Computed values

formula, space group, method, linear spin-splitting coefficient at the conduction band minimum (r2SCAN) [eV Å], Rashba contribution to the spin texture at the conduction band edge (r2SCAN) [%], fraction of the CBM spin texture along a single axis (r2SCAN) [%], overall single-axis fraction of the CBM spin texture (r2SCAN) [%], valence-band-edge valley splitting calculated with r²SCAN [meV]
wurtzite BeTe, P63mc, r2SCAN with spin-orbit coupling, 0.16, 70, 96, 50, 0.000